First-principles data

| Compound | Space group | Theory | Remark | Result |
|---|---|---|---|---|
| Cu4NbRu | #216 | r2SCAN | - | unit cell volume (Z = 4) 302.6 Å³ |
| CsK2Pd2RbTe4 | #5 | HSE06 | - | conventional cell volume 709.7 Å³; number of atoms in the cell 20 |
| BiNiY | #194 | r2SCAN | - | unit-cell volume 133.4 Å³; number of atoms in the cell 6; volume per atom 22.23 Å³ |
| FeGeP2 | #122 | r2SCAN | - | volume of the conventional unit cell (16 atoms) 307.4 Å³; volume per atom 19.21 Å³ |
| olivine-type Lu2S4Zn | - | r2SCAN | - | unit cell volume (Z = 4) 635.0 Å³ |
| CsRb3C4N4 | Fmm2 | r2SCAN | - | conventional cell volume (48 atoms) 1322 Å³; volume per atom 27.53 Å³ |
| Br12Cs3Pb4Rb | #6 | r2SCAN | - | volume of the unit cell 757.7 Å³; number of formula units Z 1 |
| AlGeIn2La6 | #22 | r2SCAN+SOC | - | cell volume V (40 atoms) 1221 Å³ |
| MgTe2Zn | #33 | r2SCAN+rVV10 | - | unit cell volume 491.8 Å³; number of atoms in the cell 16; volume per atom 30.74 Å³ |
| Ge3N8Si3 | #146 | PBEsol | - | conventional cell volume (hexagonal axes) 444.2 Å³; number of atoms in the cell 42; volume per atom 10.58 Å³ |
| Mg2Al3GaTe8 | C2 | HSE06 | - | unit-cell volume 916.3 Å³; number of formula units Z 2; volume per atom 32.72 Å³ |
| CN2Zn | #166 | LDA | - | volume of the unit cell (hexagonal axes, 12 atoms) 120.0 Å³ |
| MoNW | #74 | HSE06 | - | unit cell volume 143.4 Å³; number of formula units Z 4 |
| Al6Ca2Na | #141 | r2SCAN | - | unit-cell volume (Z = 4) 755.3 Å³ |
| AlIr7 | #225 | PBEsol | - | cell volume (Z = 4) 447.0 Å³ |
| AlBO4Zn | #82 | PBEsol | - | unit cell volume (14 atoms) 141.6 Å³ |
| In4S5Te | C2/m | r2SCAN | - | unit-cell volume (20 atoms) 493.8 Å³ |
| AlO4P | #82 | r2SCAN | - | volume of the conventional unit cell 184.4 Å³; number of atoms in the cell 12; volume per atom 15.37 Å³ |
| Hf2VS3Se3 | Cm | rVV10 | - | cell volume (18 atoms) 406.4 Å³ |
| rock-salt CTi | #225 | MS-PBEl | - | volume of the unit cell 81.89 Å³; number of formula units Z 4; volume per atom 10.24 Å³ |
| C8Nb3Sc6 | #2 | r2SCAN | - | unit cell volume (Z = 1) 219.6 Å³ |
| AgPSn | #160 | PET-OMat-S+D3(BJ) (machine-learned potential) | - | cell volume V (hexagonal axes, Z = 3) 239.5 Å³; volume per atom 26.61 Å³ |
| C5HoTa4 | #87 | PBE | - | volume of the conventional unit cell 237.0 Å³; number of atoms in the cell 20 |
| Bi2MgZr | #166 | PBEsol | - | conventional cell volume (hexagonal axes, 12 atoms) 321.1 Å³; volume per atom 26.76 Å³ |
| LiPbSb | #216 | r2SCAN | - | unit cell volume 309.4 Å³; number of formula units Z 4 |
| TiReMoS3Se3 | Cm | rVV10 | - | unit cell volume (18 atoms) 362.0 Å³ |
| rock-salt CTa | #225 | PET-OMat-S (machine-learned potential) | - | unit-cell volume (Z = 4) 89.77 Å³ |
| B2MgMo2 | #127 | r2SCAN | - | unit cell volume 113.3 Å³; number of atoms in the cell 10 |
| filled skutterudite LaRu4Sb12 | - | PBE0 | - | volume of the conventional unit cell (Z = 2) 795.9 Å³ |
| rhombohedral graphite (C) | R-3m | r2SCAN+rVV10 | - | unit-cell volume (hexagonal axes, 6 atoms) 52.44 Å³ |
| CdSe4Sn3 | #166 | PBEsol | - | cell volume V (hexagonal axes, 24 atoms) 609.2 Å³ |
| AgFe2SbTe4 | #5 | SevenNet-l3i5 (machine-learned potential) | doubtful: it relaxed to a cell whose proportions differ from the given one's by over 8% | conventional cell volume 447.9 Å³; number of formula units Z 2 |